DFT results

With r2SCAN, we obtain for ScPd5S (P4/mmm) an absorption cross section per unit volume of a small sphere in water from 400 to 700 nm of 15 μm²/μm³ and an absorption cross section per unit volume of a small sphere in water from 700 to 1350 nm of 3.0 μm²/μm³. Calculations on CaCu4Zn (F-43m, no. 216) with r2SCAN yield a Cu–Cu nearest-neighbor distance of 2.47 Å, a nearest-neighbour Cu–Zn distance of 2.92 Å and a nearest-neighbour Ca–Cu distance of 2.93 Å. Calculations on the 151Eu Mössbauer spectrum of Eu2TlIn3 (P3m1) with r2SCAN yield a site-averaged isomer shift δ_IS (rel. to EuF3) of -10.6 mm/s. Calculations on CrTa2O5N (Pmn21) with r2SCAN+U yield a hole effective mass along b of 3.7 m0, an a-axis hole effective mass of 4.8 m0 and a m*_h,∥c of 40 m0. With r2SCAN, we obtain for PtAg3 (Pm-3m, no. 221) ([001] axis strained uniaxially by +1%) a lowest q = 0 optical phonon frequency ν_opt (minus sign if imaginary) of 109.0 1/cm. Calculations on N on the O site in Ruddlesden-Popper strontium orthostannate (I4/mmm, no. 139) (direct coordinates 0 0.5 0, Wyckoff symbol 4c) with r2SCAN with HSE06 band edges (remark: further charges may be stable) yield a charge-state transition level (3+/2+) referenced to the VBM of 0.81 eV, a charge-state transition level (3+/2+) under the CBM of 3.70 eV, a charge-state transition level (2+/0) referenced to the VBM of 1.49 eV, a charge-state transition level (2+/0) under the CBM of 3.02 eV, a charge-state transition level (0/1−) referenced to the VBM of 2.09 eV and a charge-state transition level (0/1−) under the CBM of 2.42 eV. Calculations on TiNbCo2 (P4/mmm, no. 123) with r2SCAN yield a volume magnetization μ_0M of 0.61 T and a spin polarization at E_F of 64 %. Calculations on SmNiGe (Pnma, no. 62) with r2SCAN yield a magnitude of the Ge quadrupole coupling constant of 27.8 MHz and a highest zero-field quadrupole resonance frequency of the Ge nuclei of 4.61 MHz. With r2SCAN+rVV10, we obtain for I4/mmm In(101)/P63/mmc Ta3AlC2(0001) a separation work of 3.35 J/m2, a shortest interfacial contact distance of 2.94 Å and a ΔΦ (In relative to Ta3AlC2) of -1.12 eV. Calculations on Li on the Sr site in Sr2YAlTe5 (Cmc21, no. 36) (4a (0, 0.12, 0.36)) with DD-RSH-CAM (remark: further charges may be stable) yield a charge-state transition level (1+/1−) referenced to the VBM of 0.35 eV and a charge-state transition level (1+/1−) under the CBM of 1.66 eV. Calculations on Ti8CO (Fm-3m, no. 225) with mBEEF yield a ΔE_f of -0.76 eV/atom. Calculations on Mn2NiRhN (P4/mmm, no. 123) with r2SCAN yield a reflectance at a wavelength of 450 nm of 50 %, a reflectance at a wavelength of 550 nm of 58 %, a reflectance at a wavelength of 633 nm of 54 % and a reflectance at a wavelength of 650 nm of 54 %.